{"compound": "Y3ReB7", "space_group": "Cmcm, no. 63", "method": "r2SCAN+rVV10", "net magnetic moment μ [Bohr magnetons per atom]": 0.00}